First-principles data

According to HSE, V$_{\mathrm{Sc}}$ in ScTaO$_{4}$ (space group Pnc2) (remark: further charges may be stable) has a (0/2+) thermodynamic transition level above the valence band edge of 1.11 eV, a (0/2+) thermodynamic transition level below the conduction band edge of 4.13 eV, a (3-/0) thermodynamic transition level above the valence band edge of 1.73 eV and a (3-/0) thermodynamic transition level below the conduction band edge of 3.51 eV.
At the r²SCAN level, Lu$_{4}$Zr$_{3}$O$_{12}$ (space group P1) shows a hull distance of 0.0 meV atom⁻¹, a cohesive energy E$_{c}$ of 7.42 eV/atom and a ρ of 8.06 g cm⁻³.
At the r2SCAN+rVV10 level, C$_{34}$H$_{30}$N$_{2}$NiO$_{12}$ (space group P$\bar{1}$) shows an in-plane electron mass of 4.9 m₀, an electron effective mass m$_{n}$* (density of states) of 4.8 m₀, an effective density of states in the conduction band at 300 K of 2.6e+20 cm^-3, an energy offset of the next same-spin conduction band of 0.42 eV, an absolute energy difference between the majority- and minority-spin conduction band edges of 0.02 eV and a hole effective mass m$_{h}$* of 37 m₀.
According to r2SCAN+rVV10 shifted to the HSE06 gap, Cs$_{2}$KInBi$_{2}$ (space group Ibam) has a refractive index at 589 nm for light polarized along a of 3.33, a refractive index at 589 nm for light polarized along b of 3.18 and a refractive index n$_{c}$ at 589 nm of 3.81.